Calculated properties

| Formula | Symmetry | Theory | Remark | Result |
|---|---|---|---|---|
| iron diphosphide (010) [Pnnm] with a platinum tetrafluoride (100) [Fdd2] overlayer | - | r²SCAN+rVV10 with HSE06 band edges | - | valence offset (film less substrate) 0.620 eV; conduction offset (film less substrate) 2.31 eV |
| hexagonal Y2O2S | P-3m1 | r2SCAN | - | field gradient Vzz (S) 1.71 ×10²¹ V/m²; field gradient's asymmetry (S) 0.00; quadrupole coupling size (S) 2.87 MHz; highest NQR line (S) 1.44 MHz |
| monoclinic MnFeCl5 | C2/c, monoclinic | r²SCAN+U+rVV10 | - | mean electron effective mass 4.40 electron masses |
| orthorhombic ordered FeGa0.5Al0.5 | Pmmm, orthorhombic | r2SCAN | - | calculated band gap 0.00 eV |
| In2Al2P3Sb | Pmm2 | EV93 | - | mean electron effective mass 0.17 electron masses |
| amorphous Si67Y12Al11La10 oxynitride with 11% N | - | a learned potential | - | density 3.217 g/cm³; number density 71.920 atoms/nm³; mean coordination of the cations 4.600 |
| CaLa2Al2 | Cmmm | r2SCAN | - | mean Bader charge (Ca) 0.64 e; mean Bader charge (La) 0.98 e; mean Bader charge (Al) -1.28 e |
| 1L-PtS2 contacted by ruthenium(10-10) | - | r²SCAN+rVV10 | the sheet didn't stay whole | unrelaxed work of separation 4.182 J/m²; spacing 1.67 Å; work function of the contact 4.841 eV; change of vacuum level on adding the sheet 0.756 eV |